Ba$_2$Ca$_2$Sb$_2$S [I4/mmm] / r2SCAN + SOC (remark: The undoped crystal's own electrons and holes change the coefficient by 10 μV/K or more up to 10¹⁸ per cm³ at 900 K, and the second set's often at heavier doping and lower temperature too. Those values hang on the gap, and on giving electrons and holes the same relaxation time. r2SCAN usually makes a gap too narrow. HSE06 gives these bands a gap of 0.88 eV) / undoped Seebeck coefficient (900 K): -116 μV/K
MnCoGe [P3m1] / r2SCAN meta-GGA / shear modulus: 60.1 GPa / Young's modulus: 156 GPa / Poisson ratio: 0.30 / density: 8.05 g/cm³ / hydrostatic bulk modulus: 125 GPa / universal anisotropy index: 0.48
V3As2O9 [P4bm] / r2SCAN+U+rVV10 / field gradient Vzz (As): -27.9 ×10²¹ V/m² / field gradient's asymmetry (As): 0.07 / quadrupole coupling size (As): 210 MHz / highest NQR line (As): 105 MHz
Na$_2$PrErTe$_4$ (sodium praseodymium erbium telluride) [P2/m] / HSE06 hybrid DFT (remark: 4f levels left out) / theoretical least direct gap: 1.72 eV / theoretical band gap with spin-orbit coupling: 1.43 eV / theoretical least direct gap with spin-orbit coupling: 1.43 eV